Simulation summary

With HSE06, we obtain for B6 Be4 O13 (P3, No. 143) a volume of the unit cell of 185.8 Å³ and a number of formula units Z of 1.
With r2SCAN, we obtain for O6 Si1 Sr1 Te1 (P312, No. 149) a cell volume (9 atoms) of 115.3 Å³ and a volume per atom of 12.81 Å³.